Within r²SCAN+rVV10, 237Np Mössbauer spectroscopy of K₂Tl₃NpS₆ in C2/m is found to have an isomer shift against NpAl2 (Np) of -47 mm/s.
Within r²SCAN, the 237Np Mössbauer spectrum of NaAgNpBr6 in P-31c is found to have an isomer shift against NpAl2 (Np) of -1 mm/s.